Simulation summary

We ran HSE06 hybrid DFT on Ba2ScAlO5 [P63/mmc] and found that its unit cell volume (Z = 4) is 567.4 Å³. We ran r2SCAN meta-GGA on CsCl-type HfRh and found that its unit cell volume is 34.44 Å³ and its number of atoms in the cell is 2. We ran SCAN on BaPbCl4 [P4/mmm] and found that its unit cell volume (6 atoms) is 182.5 Å³. We ran DFT (PBEsol) on Gd3Pb7 [Cmmm] and found that its unit cell volume (Z = 2) is 556.5 Å³ and its volume per atom is 27.83 Å³. We ran DFT (PBEsol) on Ni (nickel) and found that its unit cell volume (4 atoms) is 41.56 Å³ and its volume per atom is 10.39 Å³. We ran r2SCAN+rVV10 on La5Ge2Bi2 [Cmce] and found that its unit cell volume is 1155 Å³ and its number of formula units Z is 4. When W3GaC2 [P63/mmc] is calculated with r2SCAN meta-GGA, the unit cell volume (Z = 2) is 148.4 Å³. We ran PET-OMat-S+D3(BJ) (machine-learned potential) on Lu2GaAlO6 [Cm] and found that its unit cell volume is 234.0 Å³, its number of atoms in the cell is 20 and its volume per atom is 11.70 Å³. We ran DFT (PBEsol) on Ca2InNi2 [Immm] and found that its unit cell volume (10 atoms) is 202.3 Å³ and its volume per atom is 20.23 Å³. When Ba3Sc2O6 [I4/mmm] is calculated with r2SCAN+rVV10, the unit cell volume is 364.8 Å³ and the number of atoms in the cell is 22. When FeAgO4 [I41/a] is calculated with OFR2, the unit cell volume is 272.4 Å³ and the number of formula units Z is 4. We ran PET-OMAD-S (machine-learned potential) on Zr4CuGa [I422] and found that its unit cell volume (Z = 2) is 228.6 Å³ and its volume per atom is 19.05 Å³. We ran r2SCAN meta-GGA on LiAlB8 [Pmn21] and found that its unit cell volume (20 atoms) is 168.0 Å³. When D022 TiAl3 [I4/mmm] is calculated with DFT (PBEsol), the unit cell volume (8 atoms) is 124.6 Å³. We ran DFT-LDA on MgAg2SiSe4 [I-42m] and found that its unit cell volume is 382.1 Å³, its number of atoms in the cell is 16 and its volume per atom is 23.88 Å³. When C-type yttria is calculated with r2SCAN meta-GGA, the unit cell volume (80 atoms) is 1194 Å³ and the volume per atom is 14.93 Å³.